Computed values

| formula | symmetry | method | result |
|---|---|---|---|
| CdPt5Sb | P4/mmm | DFT-r2SCAN | Fermi-level DOS including spin-orbit effects 0.40 per eV per atom |
| ZnNb3Ta6 | P21/m | DFT-r2SCAN | Fermi-level DOS including spin-orbit effects 1.00 per eV per atom; cohesive energy with SOC 6.56 eV/atom |
| AuNbZr6 | I4/mmm | DFT-r2SCAN | Fermi-level DOS including spin-orbit effects 1.10 per eV per atom |
| ZnY8Te4S3 | R-3m | r²SCAN+rVV10 | Fermi-level DOS including spin-orbit effects 0.55 per eV per atom |